Task: estimate the BEEF-vdW result for Ba3Ta2O3S4 (space group P63) (remark: doubtful: it includes the strain energy of another functional's geometry).
Answer: formation energy -2.26 eV per atom

Task: estimate the HSE06 result for Ga8As7P (space group F-43m).
Answer: calculated band gap 1.50 eV

Task: estimate the r2SCAN+rVV10 result for P63mc ZnO(11-20) on R-3c Ga2O3(01-12).
Answer: work of separation 2.69 J/m², shortest distance across 1.89 Å and interface dipole -0.532 eV

Task: estimate the r2SCAN and r2SCAN+rVV10 result for defect chalcopyrite Ga₂ZnTe₄ (space group I4̄, No. 82) (remark: signs depend on the cell's orientation).
Answer: Pockels coefficient (r41) -4.89 pm/V, Pockels coefficient (r63) -4.87 pm/V, Pockels coefficient (r51) 0.84 pm/V and Pockels coefficient (r13) 0.70 pm/V

Task: estimate the r2SCAN result for N-phase NbNaO₃.
Answer: energy above hull 0.0 meV/atom, cohesive energy 5.95 eV/atom and density 4.55 g/cm³
In the lab, NbNaO3 (orthorhombic, Pbcm) shows a density of 4.55 g/cm³.

Task: estimate the r2SCAN with HSE06 band edges result for a Cd interstitial in CdSO₄·H₂O (space group P2₁/c, No. 14) (in the growth environment that most promotes this defect).
Answer: formation energy with Fermi level at valence band top (charge +2) -3.93 eV, formation energy with Fermi level at valence band top (charge 0) 4.16 eV, formation energy with Fermi level at valence band top (charge -1) 8.82 eV and formation energy with Fermi level at valence band top (charge -2) 13.72 eV

Q: What does r2SCAN+rVV10 give for the InAuSe₂ (103) surface (space group I4̄2m, No. 121) (Se termination above In)?
A: The filled surface states above valence top is 0.28 eV and the tensile surface stress averaged over directions is 0.1 N/m.

Q: What does r2SCAN with spin–orbit coupling give for Cr₂ThB₆ (space group Immm, No. 71) (remark: The undoped crystal's own electrons and holes change the coefficient by 10 μV/K or more up to 10²¹ per cm³ at 300 K, up to 10²¹ at 600 K and up to 10²¹ at 900 K, and the second set's often at heavier doping and lower temperature too. Those values hang on the overlap, and on giving electrons and holes the same relaxation time. r2SCAN can close a real gap)?
A: The undoped Seebeck coefficient (c, 300 K) is -7 μV/K, the undoped Seebeck coefficient (c, 600 K) is -21 μV/K and the undoped Seebeck coefficient (c, 900 K) is -26 μV/K.

Task: estimate the WC result for La₆C₂BiSb (space group Fm3̄m, No. 225).
Answer: bulk modulus 69 GPa

Q: What does r2SCAN with HSE06 band edges give for Al on Si's site in BaSi7P10 (space group P1) (site 1a at 0.49 0.64 0.52, in the growth that favours it most) (remark: further charges may be stable)?
A: The formation energy with Fermi level at valence band top (charge -1) is 1.23 eV.

Task: estimate the HSE06 result for BaRhAsO6 (space group P312) (on the lattice of BaRhSbO6).
Answer: largest spin moment on one atom 1.045 μB

Q: What does r2SCAN+rVV10 give for BaTiO₃(110) (P4mm)/KI(110) (Fm3̄m)?
A: The work of separation is 0.582 J/m², the shortest distance across is 2.60 Å and the interface dipole is 0.159 eV.